Task: estimate the r2SCAN+rVV10 result for RbSnTe2 in #140.
Answer: net magnetic moment 0.00 μB per formula unit

Q: What does r2SCAN give for V2MnPd9 in #123 (remark: other calculations of this phase find no net moment)?
A: The total magnetic moment per formula unit is 6.97 μB.

Q: What does r2SCAN give for VMo2Ge2 in #127?
A: The total magnetic moment is 0.00 μB per formula unit.

Task: estimate the PBE+U result for Sr3CrTaO7 in #107.
Answer: total magnetic moment 0.00 μB/formula unit

Q: What does r2SCAN give for CaCu2 in #191?
A: The net magnetic moment per f.u. is 0.00 μ_B.

Task: estimate the HSE06 result for SbIO5 in #15.
Answer: magnetic moment 0.00 μB per formula unit

Task: estimate the HSE06 result for Cu2Nb2O7 in C2/m (remark: another spin order may be lower).
Answer: total spin moment 2.00 μB per formula unit

Q: What does r2SCAN give for NaHg11Zn5RuO18 in #1 (remark: the magnetic order is undecided)?
A: The magnetic moment per formula unit is 1.00 μB.

Task: estimate the r2SCAN+rVV10 result for Ge3Te2Se in #164.
Answer: magnetic moment 0.00 μB/formula unit

Q: What does r2SCAN give for In2Hf2(Se2)(P2Se6)Se4 in #2?
A: The magnetic moment per formula unit is 0.00 μB.

Q: What does WC give for bismuth nickelate (BiNiO3) in #74 (remark: another spin order may be lower)?
A: The net magnetic moment per f.u. is 0.53 μ_B.

Task: estimate the r2SCAN result for Mn4CrB3O10 in #8 (remark: another spin order may be lower).
Answer: magnetic moment 3.01 μB per formula unit

Q: What does r2SCAN+U give for Fe3VO6 in #12?
A: The net moment is 2.0 μB/formula unit.

Task: estimate the r2SCAN+U result for Mg15CoO16 in #123.
Answer: total spin moment 0.00 μB per formula unit

Task: estimate the PBEsol result for Pt4PdNi7 in #2.
Answer: total magnetic moment 6.44 μB/formula unit

Task: estimate the PBE result for Fe3Co4Mn5 in Pmmm (remark: doubtful; another spin order may be lower).
Answer: net magnetic moment 4.81 μB/formula unit